1. tetragonal AgCuIn2Te4 [I-42m]: r²SCAN minimum optical phonon frequency ω_min at the Γ point (imaginary modes negative) 37.43 cm-1
2. Fe2Co3Sn [P-3m1], on the lattice of Fe2Co3Ge: HSE06 minimum optical phonon frequency ω_min at the Γ point (imaginary modes negative) 187.6 cm-1
3. orthorhombic In2B4N3P3 [C222]: PBEsol minimum optical phonon frequency ω_min at the Γ point (imaginary modes negative) -85.90 cm-1
4. orthorhombic TiTaW4 [Cmmm]: PBEsol minimum optical phonon frequency ω_min at the Γ point (imaginary modes negative) 143.8 cm-1
5. BaCu2Si [Pmmn]: HSE06 minimum optical phonon frequency ω_min at the Γ point (imaginary modes negative) 55.50 cm-1
6. Cs3RbS2 [P-4m2], at 0.5 GPa: LDA minimum optical phonon frequency ω_min at the Γ point (imaginary modes negative) 46.81 cm-1, mean electronic dielectric constant ε∞ 3.816, isotropically averaged refractive index n(λ → ∞) 1.954, birefringence (ne − no) -0.001
7. tetragonal ordered In0.2Al0.8As0.8Sb0.2 [I-4m2]: PBEsol minimum optical phonon frequency ω_min at the Γ point (imaginary modes negative) 50.78 cm-1
8. rhombohedral Zr4Cr [R-3m]: MACE-MPA-0 (machine-learned potential) minimum optical phonon frequency ω_min at the Γ point (imaginary modes negative) 85.28 cm-1